First-principles data

With r2SCAN meta-GGA, we obtain for orthorhombic Fe3Pt13 (space group No. 38) a Fe-3d N(EF) per eV per Fe atom of 0.55 and a Pt-5d N(EF) per eV per Pt atom of 0.72.
Calculations on V6FeSn (space group Pm-3) with r2SCAN meta-GGA yield a V-3d N(EF) per eV per V atom of 1.02, a Fe-3d N(EF) per eV per Fe atom of 0.50, a Sn-5s N(EF) per eV per Sn atom of 0.026 and a Sn-5p N(EF) per eV per Sn atom of 0.13.
With r2SCAN meta-GGA, we obtain for tetragonal PdCuAs (space group No. 107) a Pd-4d N(EF) per eV per Pd atom of 0.28, a Cu-3d N(EF) per eV per Cu atom of 0.12, an As-4s N(EF) per eV per As atom of 0.067 and an As-4p N(EF) per eV per As atom of 0.50.
Calculations on orthorhombic Zr2Zn3Al3 (space group No. 47) with r2SCAN meta-GGA yield a Zr-4d N(EF) per eV per Zr atom of 0.69, a Zn-3d N(EF) per eV per Zn atom of 0.012 and an Al-3p N(EF) per eV per Al atom of 0.16.
With r2SCAN meta-GGA, we obtain for tetragonal EuAg4In8 (space group No. 139) a Eu-5d N(EF) per eV per Eu atom of 0.35, a Eu-4f N(EF) per eV per Eu atom of 0.26, an Ag-4d N(EF) per eV per Ag atom of 0.047, an In-5s N(EF) per eV per In atom of 0.11 and an In-5p N(EF) per eV per In atom of 0.24.
Calculations on Ca7Pd4Sn13 (space group P4/m) with r2SCAN meta-GGA yield a Ca-3d N(EF) per eV per Ca atom of 0.31, a Pd-4d N(EF) per eV per Pd atom of 0.20, a Sn-5s N(EF) per eV per Sn atom of 0.051 and a Sn-5p N(EF) per eV per Sn atom of 0.40.
With r2SCAN meta-GGA, we obtain for monoclinic Sc5Ni2 (space group No. 15) a Sc-3d N(EF) per eV per Sc atom of 1.20 and a Ni-3d N(EF) per eV per Ni atom of 0.33.
With r2SCAN meta-GGA, we obtain for cubic Cu2PdIn (space group No. 216) a Cu-3d N(EF) per eV per Cu atom of 0.10, a Pd-4d N(EF) per eV per Pd atom of 0.23, an In-5s N(EF) per eV per In atom of 0.085 and an In-5p N(EF) per eV per In atom of 0.48.
With r2SCAN meta-GGA, we obtain for hexagonal ZnGa6Al2 (space group No. 187) a Zn-3d N(EF) per eV per Zn atom of 0.010, a Ga-4s N(EF) per eV per Ga atom of 0.12, a Ga-4p N(EF) per eV per Ga atom of 0.29 and an Al-3p N(EF) per eV per Al atom of 0.26.
Calculations on monoclinic Pd8Pt2In (space group No. 12) with r2SCAN meta-GGA yield a Pd-4d N(EF) per eV per Pd atom of 1.23, a Pt-5d N(EF) per eV per Pt atom of 1.78, an In-5s N(EF) per eV per In atom of 0.074 and an In-5p N(EF) per eV per In atom of 0.16.
Calculations on Ir4Zn2GaGe (space group P4/mmm) with r2SCAN meta-GGA yield an Ir-5d N(EF) per eV per Ir atom of 0.20, a Zn-3d N(EF) per eV per Zn atom of 0.009, a Ga-4s N(EF) per eV per Ga atom of 0.035, a Ga-4p N(EF) per eV per Ga atom of 0.070, a Ge-4s N(EF) per eV per Ge atom of 0.041 and a Ge-4p N(EF) per eV per Ge atom of 0.083.
Calculations on CaMgPd (space group Pnma) with r2SCAN meta-GGA yield a Ca-3d N(EF) per eV per Ca atom of 0.35 and a Pd-4d N(EF) per eV per Pd atom of 0.089.